DFT (r2SCAN) run on WC-type tantalum nitride, (20-21) face finished: surface energy per unit area = 3.2 J/m²
DFT (r2SCAN) run on Y2Co5Si4 (Fmmm) finished: density of states at the Fermi level = 0.53 per eV per atom
DFT (r2SCAN) run on Sr3GaRhO6 (R-3c) finished: mean atoms-in-molecules (AIM) charge on Sr = 1.59 e, mean atoms-in-molecules (AIM) charge on Ga = 1.85 e, mean atoms-in-molecules (AIM) charge on Rh = 1.20 e, mean atoms-in-molecules (AIM) charge on O = -1.30 e
DFT (r2SCAN) run on NiRh2Sn4 (C2/m) finished: mean atoms-in-molecules (AIM) basin volume for Ni = 14.7 Å3, mean atoms-in-molecules (AIM) basin volume for Rh = 19.3 Å3, mean atoms-in-molecules (AIM) basin volume for Sn = 20.6 Å3
DFT (r2SCAN) run on Sc2ZrS (R3m) finished: worst-axis resistivity scaling figure of merit ρ_0 × λ = 19.3 ×10⁻¹⁶ Ω m²
r²SCAN+rVV10 run on C6H6MnN4S2 (P21/c) finished: m*_DOS,h = 13 m0, effective density of states for holes at T = 300 K = 1.2e+21 per cm³, ΔE to next VB (same spin) = 0.00 eV
DFT (r2SCAN) run on Sn3S2Te (P-3m1), lattice parameters set to Pb3S2Te values (remark: doubtful: the gap is so narrow that the bands may be crossed or inverted) finished: calculated E_gap = 0.0 eV
r²SCAN with HSE06 band edges run on Os/InGaAs2(110) metal-semiconductor junction (remark: this method failed a lab check: a barrier's change between two contacts on one III–V crystal; this method failed a lab check: a barrier's change between two nitrides or other such compounds on Si or Ge) finished: Schottky barrier height for electrons = -0.57 eV, Schottky barrier height for holes = 1.09 eV
DFT (r2SCAN) run on GeIr2O6 (P-421m) finished: largest atomic magnetic moment = 0.36 μB, volume magnetization μ_0M = 0.00 T, energy gain of the FM state over the most stable alternative spin configuration = -28.2 meV per magnetic atom
DFT (r2SCAN) run on Mg6Ir2Au (P-3m1) finished: minimum Mg–Au interatomic distance = 2.60 Å, minimum Mg–Ir interatomic distance = 2.68 Å
DFT (r2SCAN) run on Ti8CuSb2 (C2/m) finished: average volume per atom = 17 A^3/atom
r²SCAN+rVV10 run on C12H26S2 (P-1) finished: effective mass of electrons at an angle of 14° to the crystallographic a axis = 1.1 m0, effective mass of electrons (15° from the normal to the a–c plane) = 2.1 m0
DFT (r2SCAN) run on CaFeC2 (Amm2) finished: bulk modulus B = 106 GPa
r²SCAN+rVV10 with HSE06 band edges run on monoclinic ZrS3(001) on a rhombohedral GeSb2Te4(0001) substrate finished: band offset VBM(ZrS3) − VBM(GeSb2Te4) = -2.00 eV
DFT (r2SCAN) run on Lu5Y11O24 (P1) finished: maximum e_33 over all directions = 0.07 C/m2, maximum d_33 over all directions = 0.3 pC/N, maximum shear piezoelectric charge constant = 0.4 pC/N, abs(d_h) = 0.2 pC/N, piezoelectric voltage constant g_33 maximized over crystal orientation = 2.8 mV m/N, largest squared electromechanical coupling coefficient for thickness vibration = 0.0 %
r²SCAN+rVV10 run on AgB2PO6 (C2/c) finished: Ag-site V_zz = -9.65 ×10²¹ V/m², quadrupole asymmetry parameter for silver = 0.82, B-site V_zz = 2.59 ×10²¹ V/m², quadrupole asymmetry parameter for boron = 0.08, magnitude of the B quadrupole coupling constant = 2.54 MHz, highest pure quadrupole resonance frequency of boron = 1.27 MHz